Calculated properties

We ran N12 on Ni substituting for Pd (next to 4 Nb and 8 Pd) in ScNbPd6 (P4/mmm) (1 in 24) and found that its electronic DOS in a window of about ±0.4 eV centered on the Fermi energy is 0.549 states/eV per atom.
When bismuth diselenide (P1, #1) is calculated with r2SCAN shifted to the HSE06 gap with spin–orbit coupling, the refractive index extrapolated to infinite wavelength is 3.95, the optical dielectric constant is 15.6, the index of refraction at 589 nm is 4.42, the birefringence in the long-wavelength limit is 0.475, the Δn at 589 nm is 0.942 and the energy at which direct absorption first reaches 1 per micrometre is 1.08 eV.
We ran r²SCAN on ZnIr2Ba3 (P2_1/c, #14) and found that its average Ba Bader charge is 1.11 e, its average Ir Bader charge is -1.50 e and its average Zn Bader charge is -0.33 e.
We ran GGA-PBEsol on monoclinic BaBiO3 (C2/m) (+3% uniaxial strain along [001], other dimensions held) (remark: doubtful: the gap is so narrow that the bands may be crossed or inverted) and found that its calculated band gap is 0.1 eV.
We ran r²SCAN on a neutral Vac_O center in Sc4Ba3O9 (R-3m, #166) (Wyckoff position 18h (0.16, 0.84, 0.78), in the O-rich limit) and found that its ΔEf is 6.7 eV.
When SnAuCu (I4/mmm, #139) (+4.5% [110] uniaxial strain, lateral dimensions fixed) is calculated with MACE-MPA-0 (machine-learned potential), the energy relative to the unstrained structure is 10.46 meV/atom and the stress along the uniaxial loading direction (positive for tension) is 3.629 GPa.
When LaRu2(111) [Fd-3m]/Lu2Si2O7(110) [C2/m] is calculated with r2SCAN+rVV10 (remark: this method failed a lab check: work of separation), the ideal work of separation is 1.21 J/m².
When Zn3PdRh2Zr3 (P-62m, #189) is calculated with r²SCAN, the Zr-site Vzz is 3.83 ×10²¹ V/m², the quadrupole asymmetry parameter for zirconium is 0.68, the magnitude of CQ(Zr) is 16.3 MHz, the max. NQR freq. (Zr) is 4.55 MHz, the Rh-site Vzz is 12.7 ×10²¹ V/m² and the quadrupole asymmetry parameter for rhodium is 0.00.
We ran r2SCAN, for the best-conducting or the mean polarisation on Sc5Si6 (Cmmm) (remark: above a zero of ε1 at 1.32 eV that is too damped to count) and found that its lowest plasmon energy for the electric field along the most conductive direction or averaged over directions is 16.51 eV.
When AuSn(10-11) [P6_3/mmc]/ZnTe(100) [F-43m] is calculated with r2SCAN+rVV10, the minimum interfacial distance is 2.56 angstrom.
When Mn2Pr3Sb3O14 (R-3m, #166) is calculated with r2SCAN+U (remark: has imaginary modes; without LO-TO splitting), the highest phonon wavenumber at q = 0 (without LO–TO splitting) is 749 cm^-1.
We ran r²SCAN on kappa-Mo4Zr9O3 and found that its square root of the c-axis mean-square displacement (MSD) of Zr at 298 K is 0.066 angstrom, its Zr RMS displacement ⊥ c at 298 K is 0.067 angstrom, its square root of the c-axis mean-square displacement (MSD) of Mo at 298 K is 0.064 angstrom, its Mo RMS displacement ⊥ c at 298 K is 0.062 angstrom, its square root of the c-axis mean-square displacement (MSD) of O at 298 K is 0.069 angstrom and its O RMS displacement ⊥ c at 298 K is 0.073 angstrom.
When RaHAt (P4/nmm) is calculated with r2SCAN+rVV10, the effective mass of electrons in the (001) plane is 0.37 m0 and the electron effective mass me* along the c direction is 0.78 m0.
We ran r²SCAN on Mg3BaGeN4 (Cm, #8) and found that its electron effective mass m* is 0.44 m0.
When Au3Sm10As8O10 (I4/m, #87) is calculated with r²SCAN, the electron occupation of the 4p subshell per arsenic atom is 3.6, the occupied As 4p band center relative to the Fermi level is -3.22 eV, the electron occupation of the 2p subshell per oxygen atom is 4.8 and the occupied O 2p band center relative to the Fermi level is -4.76 eV.
We ran r²SCAN on dititanium carbide (Fd-3m, #227) and found that its shear modulus is 79.6 GPa and its elastic modulus is 203 GPa.
When a Pr_Li center in lithium cyanamide (I4/mmm, #139) (optimal growth conditions for forming the defect) is calculated with r2SCAN with HSE06 band edges, the E_form at the VBM (q = +2) is -1.10 eV, the E_form at the VBM (q = +1) is 1.46 eV, the E_form at the VBM (q = 0) is 4.57 eV, the E_form at the VBM (q = -1) is 9.27 eV and the E_form at the VBM (q = -2) is 14.20 eV.
We ran r2SCAN with spin–orbit coupling on AgYSe2 (P2_12_12_1, #19) and found that its intrinsic electrical conductivity divided by the relaxation time at 900 K is 0.00038 ×10¹⁸ per Ω m s.
We ran r2SCAN+rVV10 with HSE06 band edges on Ba3W2O9(11-23) [R-3c] deposited on BiF3(101) [Pnma] and found that its Ev(Ba3W2O9) - Ev(BiF3) is 1.64 eV.
We ran r²SCAN on RhPd7 (Fm-3m) (remark: metallic, and in good metals electrons carry most of the heat) and found that its B/G ratio is 2.89, its longitudinal wave velocity is 4.79 km/s, its transverse sound velocity is 2.33 km/s, its average speed of sound is 2.62 km/s, its Debye characteristic temperature is 317 K and its κph,min is 0.87 W m-1 K-1.
When Ga2Na2O2SSe (Pm, #6) (-2% (001) biaxial strain) is calculated with r²SCAN, the softest optical mode frequency at q = 0 (negative if unstable) is 75.91 cm^-1, the average high-frequency dielectric constant is 3.715 and the mean long-wavelength refractive index is 1.927.
We ran HISS on the (110) surface plane of Ga5Co4Rh (P4/mmm, #123) (film 6.1 angstroms in thickness) and found that its electronic DOS in a window of about ±0.2 eV centered on the Fermi energy is 0.171 states/eV per atom and its largest single-site spin moment (m_max) is 1.820 Bohr magnetons.
We ran r²SCAN on a random alloy of YMg0.233Zn0.767 (Pm-3m) and found that its mixing energy per atom (ΔE_mix) is 11.0 meV/atom, its interaction parameter Ω is 0.123 eV per shared site, its ρ is 5.07 g/cm3 and its (V − V_Vegard)/V_Vegard is -0.5 %.
When Pd12Y4Si (Im-3m, #229) is calculated with r²SCAN, the electron occupation of the 4d subshell per yttrium atom is 1.9, the occupied Y 4d band center relative to the Fermi level is -3.38 eV, the electron occupation of the 4d subshell per palladium atom is 9.3, the occupied Pd 4d band center relative to the Fermi level is -3.50 eV, the electron occupation of the 3p subshell per silicon atom is 2.8 and the occupied Si 3p band center relative to the Fermi level is -4.67 eV.
We ran r2SCAN with HSE06 band edges on a Fe_Si center in BaSiN2 (Cmce, #64) and found that its Ec − ε(2+/+) is 3.69 eV, its ε(+/0) − Ev is 1.16 eV, its Ec − ε(+/0) is 2.96 eV, its ε(0/-) − Ev is 1.53 eV and its Ec − ε(0/-) is 2.60 eV.
When W2Ta2O11 (C2, #5) is calculated with HSE, the calculated direct band gap is 3.65 eV, the calculated electronic band gap Eg with SOC included is 3.43 eV and the calculated minimum direct band gap with spin-orbit coupling is 3.59 eV.
We ran HSE on a Ru_Ta center in B-tantalum pentoxide and found that its ZPL of the conduction-band-to-defect transition (initial charge state 0) is 2.42 eV, its Franck–Condon relaxation energy on electron trapping by the 0 charge state is 0.79 eV, its mean phonon energy Eph for capture of an electron by the 0 charge state is 90 meV, its Huang–Rhys factor (lower bound) for electron capture in the 0 charge state is 8.7, its classical NMP barrier (e⁻ capture, initial charge state 0) is 0.85 eV and its emission peak energy for radiative electron capture in charge state 0 is 1.63 eV.
We ran DD-RSH-CAM on Se vacancy in Ga2SiSe (I-42d) (remark: further charges may be stable) and found that its ε(2+/0) − Ev is 0.57 eV, its Ec − ε(2+/0) is 1.25 eV, its ε(0/2-) − Ev is 1.17 eV and its Ec − ε(0/2-) is 0.66 eV.
When Ni4La2Ge3As (P4mm, #99) is calculated with r²SCAN, the ρ is 7.74 g/cm3.
We ran HSE06 with spin–orbit coupling on conduction-band electrons in Ag2SiS3 (Cc, #9) and found that its Seebeck coefficient at 900 K and a carrier concentration of 1e+18 cm⁻³ is -456 μV K⁻¹, its Seebeck coefficient at 900 K and a carrier concentration of 1e+19 cm⁻³ is -262 μV K⁻¹ and its Seebeck coefficient at 900 K and a carrier concentration of 1e+20 cm⁻³ is -102 μV K⁻¹.
We ran r²SCAN on CoCd12Hg11O24 (C2/m, #12) (remark: the magnetic order is undecided) and found that its magnetization M is 0.1 μ_B/atom.
We ran r2SCAN+rVV10 on Bi2AuF12 (P-1) and found that its electron occupation of the 2p subshell per fluorine atom is 5.5 and its occupied F 2p band center relative to the valence band maximum is -3.31 eV.